First-principles data

| compound | space group | functional | result |
|---|---|---|---|
| tetragonal Cu2ScYAs4 | P4mm | r2SCAN meta-GGA | V_zz(Y) 1.84 ×10²¹ V/m²; asymmetry parameter η of the Y EFG tensor 0.00; V_zz(Sc) 0.28 ×10²¹ V/m²; asymmetry parameter η of the Sc EFG tensor 0.00; unsigned quadrupole coupling constant (QCC) of Sc 1.48 MHz; highest nuclear quadrupole resonance frequency of scandium 0.316 MHz |
| delta-dierbium trisulfide | P21/m | r2SCAN meta-GGA | nearest-neighbour Er–S distance 2.60 angstrom |
| hexagonal Cd6MgLi | P-6m2 | r2SCAN meta-GGA | ε_2^inter(3 eV) 5.7; ε_2^inter(5 eV) 1.2 |
| monoclinic CuPr4Br5 | C2/m | r²SCAN+rVV10 | optical absorption per unit volume of a small spherical particle in water between 400 and 700 nm 13 μm²/μm³; optical absorption per unit volume of a small spherical particle in water between 700 and 1350 nm 16 μm²/μm³ |
| monoclinic AgSbCl4 | C2/c | r²SCAN+rVV10 | E_form -0.9 eV atom⁻¹ |
| orthorhombic Au6HfSc5 | Immm | r2SCAN meta-GGA | ε_2^inter(0.5 eV) 71; ε_2^inter(0.75 eV) 34; ε_2^inter(1 eV) 18; ε_2^inter(1.25 eV) 10; ε_2^inter(1.5 eV) 8.4; ε_2^inter(2 eV) 7.5 |
| orthorhombic ZnPt2Pd5 | Pbam | r2SCAN meta-GGA | mean net atomic charge of Pd from Bader analysis 0.00 e; mean net atomic charge of Pt from Bader analysis -0.32 e; mean net atomic charge of Zn from Bader analysis 0.67 e |
| SrRu4P12 | Im-3 | r2SCAN meta-GGA | V_zz(Sr) 0.00 ×10²¹ V/m²; V_zz(Ru) 8.47 ×10²¹ V/m²; asymmetry parameter η of the Ru EFG tensor 0.00; unsigned quadrupole coupling constant (QCC) of Ru 94.2 MHz; highest nuclear quadrupole resonance frequency of ruthenium 28.3 MHz; V_zz(P) -4.88 ×10²¹ V/m² |